Simulation summary

compound & symmetry & case & method & remark & result \\
\hline
C$_{16}$H$_{17}$N$_{3}$O$_{3}$ & P$\bar{1}$, no. 2 & - & r2SCAN+rVV10 & - & mean Bader basin volume V$_{Bader}$ of C 10.7 Å^3; mean Bader basin volume V$_{Bader}$ of H 6.6 Å^3; mean Bader basin volume V$_{Bader}$ of O 15.9 Å^3; mean Bader basin volume V$_{Bader}$ of N 9.6 Å^3 \\
Cs2MoF5 & P4/mmm & +0.75% biaxial strain in the (001) plane & r2SCAN+SOC & not the ground state & maximum atom-resolved spin moment 2.555 μ_B; largest magnitude of the atomic orbital moment μ$_{L}$ 0.059 μ_B \\